First-principles data

Calculations on YCo2B2 (space group I4/mmm, #139) with DFT (PBEsol) yield an incompressibility of 153 GPa.
With PBEsol, for the best-conducting or the mean polarisation, we obtain for CaCu2Al2 (space group I4/mmm) (wavelength: 555, thickness: 10) a lowest plasmon excitation energy (polarization-averaged or polarized along the best-conducting direction) of 12.81 eV.
Calculations on a neutral Mo-on-S antisite defect (next to 3 Mo) in ordered Mo0.5W0.5S2 (space group P-6m2, #187) (24-atom simulation cell, -1% equibiaxial strain parallel to (0001)) with DFT-LDA (remark: doubtful) yield a net spin magnetic moment per cell of 2 μ_B and a maximum atom-resolved spin moment of 1.776 μ_B.
Calculations on a neutral Cd vacancy in CdZn2Te3 (space group P3m1) (24-atom cell) with DFT (r2SCAN) (remark: doubtful: the moment doesn't fit the electron count, so bands are partly filled on this k-mesh) yield a calculated largest spacing between adjacent energy levels near the Fermi level of 1.406 eV and a calculated gap between the highest occupied and lowest unoccupied levels of 0.000 eV.